First-principles data

| crystal | symmetry | case | method | remark | result |
|---|---|---|---|---|---|
| In₁₁Se₁₆ | P4̄m2, No. 115 | - | r²SCAN+rVV10 | - | calculated bandgap 0.0 eV |
| ZrHfO₄ | Pc, No. 7 | Sr dopant on a Hf site paired with a Ti dopant on a Hf site (SrHf–TiHf), modeled as an ordered alloy | HSE06 hybrid DFT | the host may rearrange around Sr_Hf–Ti_Hf(0) | (0/-2) charge transition level above the VBM 1.38 eV; (0/-2) charge transition level below the CBM 4.21 eV |
| Zn₃CdS₃Se | Pmm2, No. 25 | - | WC | - | lowest q = 0 optical phonon frequency ν_opt (minus sign if imaginary) 48.23 cm^-1 |
| LiAg | Fd-3m | - | HSE06 hybrid DFT | - | DOS within ~0.2 eV of E_F 0.305 states/eV per atom |